| Compound | Space group | Theory | Remark | Result | experiment |
|---|---|---|---|---|---|
| LaMgIr2Ga2 | P-3m1 | r²SCAN | - | energy above the convex hull 2 meV atom⁻¹; atomization energy per atom 4.98 eV atom⁻¹; electronic density of states at the Fermi level N(E$_{F}$) 0.32 per eV per atom; γ$_{bare}$ 4.56 mJ/(mol K²); calculated density 9.98 g/cm3; SOC-corrected formation energy -0.707 eV atom⁻¹ | - |
| Y3Rh9Sn3As2 | P-62m | r²SCAN | - | energy above the convex hull 0.0 meV atom⁻¹; atomization energy per atom 5.34 eV atom⁻¹; electronic density of states at the Fermi level N(E$_{F}$) 0.41 per eV per atom; γ$_{bare}$ 16.3 mJ/(mol K²); calculated density 9.60 g/cm3; SOC-corrected formation energy -0.817 eV atom⁻¹ | - |
| Ti2RuSi2 | Immm | PBEsol+DMFT | - | γ$_{el}$ 8.425 mJ/(mol K²) | - |
| Pb$_{3}$AlF$_{9}$·H$_{2}$O | P$\bar{1}$ | r²SCAN | - | S$_{vib}$ at 50 K 62 J/(mol K); S$_{vib}$ at 100 K 155 J/(mol K); S$_{vib}$ at 200 K 314 J/(mol K); S$_{vib}$ at 298 K 434 J/(mol K); S$_{vib}$ at 600 K 672 J/(mol K); S$_{vib}$ at 1000 K 859 J/(mol K) | - |
| Co$_{2}$GeS$_{4}$ | Fd$\bar{3}$m | r²SCAN | - | energy above the convex hull 93 meV atom⁻¹; atomization energy per atom 3.98 eV atom⁻¹; electronic density of states at the Fermi level N(E$_{F}$) 0.37 per eV per atom; γ$_{bare}$ 6.09 mJ/(mol K²); calculated density 4.61 g/cm3 | - |
| PtAu2Sn8 | C2/m | r²SCAN | - | energy above the convex hull 62 meV atom⁻¹; atomization energy per atom 3.62 eV atom⁻¹; electronic density of states at the Fermi level N(E$_{F}$) 0.40 per eV per atom; γ$_{bare}$ 10.3 mJ/(mol K²); calculated density 9.22 g/cm3; SOC-corrected formation energy -0.112 eV atom⁻¹ | - |
| amorphous Si$_{66}$N$_{34}$ (3.3 g/cm3) | - | r2SCAN+rVV10 | a learned potential made the glass; the glass is under strong stress | S$_{vib}$(300 K) 1.71 k_B per atom; ZPVE 90.3 meV atom⁻¹ | - |
| L12 Ni$_{3}$Ga | - | PBEsol+DMFT | - | γ$_{el}$ 22.960 mJ/(mol K²) | Sommerfeld coefficient = 24 mJ/(mol K²) (Cu3Au type) |